DFT (r2SCAN) run on tetragonal Pd2Zr2Sc in P4/mbm, tetragonal finished: first-neighbor distance r(Zr–Pd) = 2.76 Å, first-neighbor distance r(Sc–Pd) = 3.01 Å